Simulation summary

[GW (G0W0@HSE06)] monoclinic Ag4TeO5 in C2/c, no. 15: quasiparticle weight at valence top = 0.77, quasiparticle weight at conduction bottom = 0.81